compound; space group; method; result
Ga2Ti2Y2B; #12; r2SCAN; "volume of the conventional unit cell 280.8 Å³; number of formula units Z 2"
LiAgTa2O6; R3; r2SCAN+D3(BJ)-ATM; "volume of the conventional unit cell (hexagonal axes) 343.5 Å³; number of atoms in the cell 30"
Ti3Ge; #221; r2SCAN; "unit-cell volume 63.85 Å³; number of atoms in the cell 4; volume per atom 15.96 Å³"
ZrAl2BaO6; #123; PBEsol; "conventional cell volume 103.8 Å³; number of formula units Z 1"